First-principles data

With r²SCAN+D4, we obtain for GaZn<sub>2</sub>SbN<sub>4</sub> in Pc a unit cell volume of 197.1 Å³, a number of formula units Z of 2 and a volume per atom of 12.32 Å³.

Calculations on Ga<sub>4</sub>Ni<sub>3</sub>Pt in R3 with PET-MAD-S 1.6 (machine-learned potential) yield a cell volume (hexagonal axes) of 313.1 Å³, a number of formula units Z of 3 and a volume per atom of 13.05 Å³.

Calculations on LaGd15Cu16O48 in R32 with r²SCAN+U yield a unit-cell volume (hexagonal axes, 240 atoms) of 2621 Å³.

Calculations on ZrSc<sub>2</sub>BaS<sub>4</sub> in C2/m with MACE-MPA-0 (machine-learned potential) yield a unit-cell volume (Z = 2) of 356.8 Å³ and a volume per atom of 22.30 Å³.

With MACE-MPA-0 (machine-learned potential), we obtain for YLaSi2 in Pmc21 a unit-cell volume of 189.2 Å³ and a number of atoms in the cell of 8.

Calculations on K<sub>2</sub>CaSe<sub>2</sub>O<sub>6</sub> in R-3m with r²SCAN+rVV10 yield a cell volume (hexagonal axes) of 535.6 Å³ and a number of atoms in the cell of 33.

With PET-MAD-S 1.6 (machine-learned potential), we obtain for rocksalt ZrC a unit cell volume of 105.4 Å³ and a number of formula units Z of 4.

With rSCAN, we obtain for ZnAgCuPt in P4mm a cell volume (Z = 1) of 57.23 Å³ and a volume per atom of 14.31 Å³.

With r²SCAN+rVV10, we obtain for Na2TlNp3Te6 in C2/m a cell volume of 816.7 Å³ and a number of atoms in the cell of 24.

With HSEsol, we obtain for ceria (CeO<sub>2</sub>) a unit-cell volume (Z = 4) of 153.7 Å³ and a volume per atom of 12.81 Å³.

With r²SCAN+rVV10, we obtain for In<sub>5</sub>Zr<sub>2</sub>Te<sub>2</sub> in I4/mmm a cell volume V of 447.8 Å³ and a number of atoms in the cell of 18.

Calculations on SiSe in Cmc21 with rev-vdW-DF2 yield a cell volume of 195.8 Å³ and a number of formula units Z of 4.

With PBEsol+U, we obtain for α-WO<sub>3</sub> in P4/nmm a unit-cell volume (Z = 2) of 111.6 Å³.

With optB86b-vdW, we obtain for lime (CaO) a unit cell volume of 109.6 Å³ and a number of atoms in the cell of 8.

With r²SCAN, we obtain for ZnSrLi<sub>2</sub>F<sub>6</sub> in R3 a unit-cell volume (hexagonal axes) of 339.3 Å³ and a number of formula units Z of 3.

With GGA-PBEsol, we obtain for Co<sub>4</sub>CuFeSc<sub>2</sub>C<sub>2</sub> in I4/mmm a cell volume V (20 atoms) of 217.6 Å³.